Calculated properties

Task: estimate the r²SCAN+rVV10 result for the (100) surface of Zn5S2SeTe2 (space group I-4m2) (8.1 Å film).
Answer: surface electron affinity 3.50 eV

Q: What does r²SCAN+U give for NiVO3 (space group P-1)?
A: The volume is 9.8 Å³/atom.

Q: What does r²SCAN give for SrCoHgGa2 (space group P4/mmm)?
A: The reflectance at 589 nm is 54.50 %, the refractive index at 589 nm is 4.404, the extinction coefficient at 589 nm is 3.084, the refractive index at 193 nm is 1.008 and the extinction coefficient at 193 nm is 1.817.

Q: What does r²SCAN+rVV10 give for YBiPdSe3 (space group Cmcm)?
A: The states at the Fermi level per eV per atom of its element (Y 4d) is 0.007, the states at the Fermi level per eV per atom of its element (Bi 6s) is 0.002, the states at the Fermi level per eV per atom of its element (Bi 6p) is 0.037, the states at the Fermi level per eV per atom of its element (Pd 4d) is 0.049 and the states at the Fermi level per eV per atom of its element (Se 4p) is 0.047.

Task: estimate the GW (G0W0@r²SCAN) result for Rb2MgH4 (space group I4/mmm).
Answer: calculated smallest direct gap 6.026 eV

Task: estimate the r²SCAN with HSE06 band edges result for a lanthanum dopant on a calcium site in scheelite-type CaWO4 (in the growth that favours it most) (remark: further charges may be stable).
Answer: formation energy with Fermi level at valence band top (charge +1) -3.90 eV

Q: What does r²SCAN give for ScTc2Be9 (space group P63/mmc)?
A: The nearest neighbours (Be–Be) is 2.15 Å, the nearest neighbours (Tc–Be) is 2.49 Å and the nearest neighbours (Sc–Be) is 2.54 Å.

Q: What does r²SCAN+rVV10 give for C18H13NO2 (space group P-1)?
A: The electron mass (at 10° from [110]) is 14 m_e and the electron mass (at 6° from [1−10]) is 24 m_e.